Computed values

Task: estimate the r2SCAN+rVV10 result for the (11-1) surface of Ba5CrN5 in C2/m (ending in N over 2 Ba, from the bulk band edges).
Answer: surface ionization potential (IP) 2.64 eV